{"compound": "YNi2SiGe", "space_group": "P4/nmm", "system": "1 + 1 superlattice", "method": "GGA-PBEsol", "ΔEf [eV/atom]": -0.9}